First-principles data

[HSE06 hybrid DFT] potassium tin phosphide KSnP (No. 186), lattice fixed to that of KSnAs: computed band gap Eg = 0.94 eV
[HSE06 hybrid DFT] C1 Cl1 F3 (No. 36): computed minimum direct energy gap = 8.44 eV, mass density = 1.48 g cm⁻³, energy above the lowest-energy combination of other phases = 21 meV atom⁻¹
[r2SCAN meta-GGA] I1 Na2 Ni2 O4 (No. 10): computed band gap Eg = 0.10 eV
[r²SCAN+rVV10] Na3As (P63/mmc): net magnetic moment μ = 0.00 μB per atom